{"compound": "HF3", "space_group": "P21/m", "method": "r2SCAN+D3(BJ)", "remark": "doubtful: it relaxed to a cell whose proportions differ from the given one's by over 8%", "E_f [eV atom⁻¹]": -0.79}
{"compound": "Ga4TeSe2S", "space_group": "Cm", "method": "rVV10", "electron effective mass m* [m_0]": 0.12}
{"compound": "MgZr4InC2", "space_group": "P-6m2", "method": "r2SCAN", "a [angstrom]": 3.346, "lattice parameter c [angstrom]": 15.49}
{"compound": "BiIn2GaS6", "space_group": "P21/m", "method": "r2SCAN+rVV10", "convex hull distance ΔE_hull [meV/atom]": 0.0, "atomization energy per atom [eV atom⁻¹]": 3.65, "density [g/cm^3]": 4.99, "formation energy with SOC [eV atom⁻¹]": -0.685}
{"compound": "Li3SbO4", "space_group": "P2/c", "method": "r2SCAN", "wavenumber of the most intense infrared band [cm⁻¹]": 321, "maximum IR mode intensity [km/mol]": 872, "total intensity of the IR-active modes [km/mol]": 4777, "highest LO frequency of the IR-active modes [cm⁻¹]": 764}
{"compound": "LaFeRhSi2", "space_group": "I-4m2", "method": "r2SCAN", "K_0 [GPa]": 110}
{"compound": "NaBr(110) [Fm-3m] deposited on Ba2ZnSb2(010) [Ibam]", "method": "r2SCAN+rVV10", "interfacial work of separation [J/m2]": 0.435, "minimum atom–atom distance between film and substrate [angstrom]": 3.02, "interface dipole [eV]": 0.197}
{"compound": "CuGaTeS", "space_group": "Cc", "system": "holes", "method": "HSE06+SOC", "maximum S²σ/τ at room temperature for abs(S) ≥ 100 μV/K [×10¹⁰ W/(m K² s)]": 5.9}